DFT results

Q: What does HSE06 + spin-orbit coupling give for holes in InAl₂N₃ [Cc]?
A: The maximum power factor divided by relaxation time at 300 K is 17 ×10¹⁰ W/(m K² s), the maximum power factor divided by relaxation time at 600 K is 38 ×10¹⁰ W/(m K² s) and the maximum power factor divided by relaxation time at 900 K is 52 ×10¹⁰ W/(m K² s).